Simulation summary

Within r²SCAN, RhZr2 (No. 139) is found to have an absorption cross section per unit volume of a small sphere in water from 400 to 700 nm of 13 μm²/μm³ and an absorption cross section per unit volume of a small sphere in water from 700 to 1350 nm of 4.5 μm²/μm³. Within r²SCAN+SOC, AuCu2PS4 (No. 121) is found to have a valence-band spin splitting Δv of 48 meV, a conduction-band spin splitting of 2 meV and a spin-splitting coefficient αCB of 0.21 eV Å. Sn2Ir2Sr (No. 139) was studied in r²SCAN, where its unscreened Drude plasma frequency ħω_p equals 4.93 eV, its lowest principal unscreened plasma frequency equals 4.71 eV, its energy of the lowest-lying plasmon equals 14.50 eV, its αs (opaque sample) equals 43 %, its T_vis of a 10 nm film equals 28 % and its width of the energy range where the principal components of Re ε differ in sign equals 0.00 eV. Within r²SCAN+U, lanthanum chromium borate (No. 155) (at 600 K) is found to have a frequency ω at which the normalized cumulative κL reaches 50% of 88 1/cm and a frequency ω at which the normalized cumulative κL reaches 90% of 269 1/cm.